When Ba$_4$TiIr$_3$O$_{12}$ (R$\bar{3}$m) is calculated with DFT-r2SCAN, the states at the Fermi level is 0.33 per eV per atom.